DFT results

| compound | symmetry | system | theory | remark | result |
|---|---|---|---|---|---|
| La-Ag-Zn compound LaAg3Zn2 | P6/mmm | La_{i}⁰ center, 36 atoms per supercell | DFT (r2SCAN) | - | maximum change in position of a host atom 2.422 Å |
| Y6RuO12 (yttrium ruthenium oxide) | R-3 | - | DFT (r2SCAN) | - | vibrational contribution to the free energy at 50 K 60 meV per atom; vibrational contribution to the free energy at 100 K 59 meV per atom; vibrational contribution to the free energy at 200 K 50 meV per atom; vibrational contribution to the free energy at 298 K 32 meV per atom; vibrational contribution to the free energy at 600 K -57 meV per atom; vibrational contribution to the free energy at 1000 K -233 meV per atom |
| BaP | P-62m | - | r2SCAN+rVV10 | - | rms displacement of Ba along c at 298 K 0.109 Å; rms vibrational amplitude of barium in a direction perpendicular to c at 298 K 0.107 Å; rms displacement of P along c at 298 K 0.104 Å; rms vibrational amplitude of phosphorus in a direction perpendicular to c at 298 K 0.119 Å |
| Ni2PdPtGe2 (nickel palladium platinum germanide) | P4mm | - | DFT (r2SCAN) | - | Ge 4s orbital occupancy per atom 1.4; mean energy of the filled germanium 4s states measured from the Fermi level -10.15 eV; Ge 4p orbital occupancy per atom 2.9; mean energy of the filled germanium 4p states measured from the Fermi level -4.95 eV |
| Ba-Sr-Ag compound BaSrAg2 | Amm2 | - | DFT (r2SCAN) | - | volume-normalised absorption cross-section of a small spherical particle in water over 400–700 nm 42 μm²/μm³; volume-normalised absorption cross-section of a small spherical particle in water over 700–1350 nm 8.3 μm²/μm³ |
| LiN (lithium nitride) | Immm | - | DFT (r2SCAN) | - | superconducting Tc (mu* = 0.10) 0.11 K; superconducting Tc (mu* = 0.16) 0.00 K |
| a-Ge45Te55 | - | - | r2SCAN+rVV10 | a learned potential made the glass; its conductivities tend to be high | Cahill-Pohl lower limit to the thermal conductivity at 300 K 0.30 W/m-K; Cahill–Pohl κ_min in the high-temperature limit 0.30 W/m-K; longitudinal wave velocity 2.54 km/s; transverse elastic wave velocity 1.39 km/s |
| Au2Y2GeSi | P3m1 | - | DFT (r2SCAN) | - | Ge 4p orbital occupancy per atom 3.3; mean energy of the filled germanium 4p states measured from the Fermi level -3.32 eV; Si 3p orbital occupancy per atom 3.3; mean energy of the filled silicon 3p states measured from the Fermi level -3.37 eV |